formula & space group & case & theory & average volume per atom [Å³/atom] \\
\hline
PtNO2F6 & Cmmm & at 2 GPa & r2SCAN+D3(BJ) & 11.9 \\